r²SCAN predicts that SrGaS3 in P-1 (at 300 K) has a median mean free path Λ of thermal energy carriers of 28 nm, a median group velocity of heat-carrying phonons of 2.2 km s⁻¹ and a median lifetime of the phonons responsible for heat conduction of 10 ps.
r2SCAN+rVV10 predicts that NpRbI$_{2}$Br$_{6}$ in P-1 has a magnitude of C$_{Q}$(I) of 2153 MHz and a highest I NQR frequency of 645 MHz.
r2SCAN+U predicts that Ca16Cr15MoO48 in P-1 has an E$_{f}$ of -2.66 eV per atom.
DD-RSH-CAM predicts that a substitutional Si impurity at the B site in AgBS$_{2}$ in R3c has a transition level (-/+) above E$_{v}$ of 1.63 eV and a transition level (-/+) below E$_{c}$ of 2.23 eV.
GGA-PBEsol gives AuNb in P4/mmm a mean density of states in a window of roughly ±0.2 eV centred on E$_{F}$ of 0.871 states/eV per atom, an average v$_{F}$ of 5.339 10⁵ m/s, a Hill-averaged shear modulus G$_{H}$ of 67.20 GPa, a VRH-averaged elastic modulus E of 181.2 GPa, a c$_{11}$ of 273.2 GPa and a c$_{12}$ of 123.0 GPa.
LDA gives Hf$_{2}$C in P-3m1 a mean density of states in a window of roughly ±0.2 eV centred on E$_{F}$ of 0.688 states/eV per atom and an average v$_{F}$ of 3.247 10⁵ m/s.
r²SCAN gives CsGeTaS5 in P-1 (+3.6% biaxial strain in the (001) plane, other dimensions held) a nearest-neighbor distance averaged over all atoms of 2.427 Å, a shortest Ta–neighbor distance in the first coordination shell of 2.294 Å and a longest Ta–X distance (X = first-shell neighbor) of 2.685 Å.
HSE06 gives VInNa$_{2}$Br$_{6}$ in P1 a calculated direct gap E$_{g}$^dir of 1.36 eV.
r²SCAN gives Nb$_{10}$Ba$_{9}$O$_{30}$ in P-1 a (ρλ)_max (worst transport axis) of 22.4 ×10⁻¹⁶ Ω m².
HSE06 gives YAg$_{2}$RbCl$_{6}$ in R-3 a calculated band gap E$_{g}$ of 4.70 eV.
r²SCAN predicts that Li in an interstitial position in melt-quenched amorphous HfSiO (atomic ratio Hf:Si:O = 16.7:16.7:66.7) (average over sites, Fermi level at the valence band maximum, chemical potential of Li set to bcc metal) (remark: the same calculation in HSE06 failed its lab check; a learned potential made the glass) has a defect formation energy E$_{f}$ in the +1 charge state of -4.69 eV and a defect formation energy E$_{f}$ in the 0 charge state of -0.50 eV.
r2SCAN+rVV10 shifted to the HSE06 gap gives PdC10N2H10I2 in C2/m an index of refraction at 37° to the a-axis for a wavelength of 589 nm of 1.93, a refractive index n$_{b}$ at 589 nm of 2.05 and a refractive index (589 nm, 41° from c) of 2.24.